Computed values

| formula | symmetry | method | result |
|---|---|---|---|
| Ti5ON4 | I4/mmm | r2SCAN | formation energy -2.1 eV/atom |
| AuTa | P4/mmm | PBE | D(E) averaged from about 0.2 eV below to about 0.2 eV above EF 0.685 states/eV per atom; average vF 6.154 10⁵ m/s |
| KSr3GeCl3 | Pm-3m | r2SCAN | electronic part of the relative permittivity at the r²SCAN level 10.53 |
| Be2SnS4 | I-4 | r2SCAN | electron band mass 0.40 mₑ |